Computed values

We ran r²SCAN on Zr2FeNi in Amm2 and found that its μ_0M_s is 0.19 T and its spin polarization ratio at the Fermi level is -30 %. When Y2Fe3Co in R-3m is calculated with r²SCAN, the μ_0M_s is 0.81 T and the spin polarization ratio at the Fermi level is -16 %. We ran r²SCAN on MnNi4Zn in C2/m and found that its μ_0M_s is 0.93 T and its spin polarization ratio at the Fermi level is -43 %. We ran r2SCAN+U on ScTaVO6 in P42nm and found that its μ_0M_s is 0.12 T. When Ag2FeCrO4 in P-3m1 is calculated with r2SCAN+U, the μ_0M_s is 0.36 T. We ran r2SCAN+rVV10 on La6PtP2S3 in C2/m and found that its μ_0M_s is 0.015 T and its spin polarization ratio at the Fermi level is 5 %. We ran r²SCAN on Mn5FeCo6 in Cmmm and found that its μ_0M_s is 2.14 T and its spin polarization ratio at the Fermi level is 83 %. We ran r2SCAN+U on Ba5SrLa2Fe4O15 in Cc and found that its μ_0M_s is 0.27 T. When V4InC2S in P-6m2 is calculated with r²SCAN, the μ_0M_s is 0.031 T and the spin polarization ratio at the Fermi level is 1 %. We ran r²SCAN on Rb2NaCdF6 in Fm-3m and found that its μ_0M_s is 0.071 T and its spin polarization ratio at the Fermi level is -100 %. When La2AgSb in P4/mmm is calculated with r2SCAN+rVV10, the μ_0M_s is 0.086 T and the spin polarization ratio at the Fermi level is -1 %. When KEu2Si4O10F in P21/c is calculated with r²SCAN, the μ_0M_s is 0.63 T. When Fr2NaAmBr6 in Fm-3m is calculated with r2SCAN+rVV10, the μ_0M_s is 0.19 T. We ran r²SCAN on V5MoCr6 in Cmmm and found that its μ_0M_s is 0.25 T and its spin polarization ratio at the Fermi level is -63 %. We ran r²SCAN on Ca6CuZn2 in Immm and found that its μ_0M_s is 0.012 T and its spin polarization ratio at the Fermi level is 5 %. We ran r2SCAN+U+rVV10 on (H3O)2LiTiF6 in C2/m and found that its μ_0M_s is 0.079 T. When Li2Ac3OsO9 in P-3m1 is calculated with r²SCAN, the μ_0M_s is 0.062 T and the spin polarization ratio at the Fermi level is 100 %. When Ni4RhPt in P4/mmm is calculated with r²SCAN, the μ_0M_s is 0.72 T and the spin polarization ratio at the Fermi level is -70 %.